Simulation summary

[LDA] PbP in P-3m1, #164: cell volume = 109.1 Å³, number of atoms in the cell = 4
[r2SCAN+D3(BJ)] Hf2TaSe3Te3 in Cm, #8: volume of the conventional unit cell (Z = 2) = 487.0 Å³